{"formula": "B1 Ga1 Pt3", "sg": "P21/m", "xc": "r2SCAN meta-GGA", "average interband ε₂ between 800 and 2500 nm": 30}